| crystal | symmetry | functional | energy relative to hcp [meV atom⁻¹] |
|---|---|---|---|
| Ti | Fm-3m | MEAM (force field) | 48.24 |